r2SCAN+rVV10 gives an amorphous solid of 34.0% N, 66.0% Si by atoms, at 3.3 g/cm³ (remark: a learned potential made the glass; the glass is under strong stress; this method failed its lab check; its conductivities tend to be low) a Allen-Feldman thermal conductivity (600 K) of 1.21 W/(m K).
r2SCAN+rVV10 predicts that amorphous Si₀.₅₆Ge₀.₄₄O₂ (remark: a learned potential made the glass; the cells have voids; this method failed its lab check; its conductivities tend to be low) has a Allen-Feldman thermal conductivity (600 K) of 0.799 W/(m K).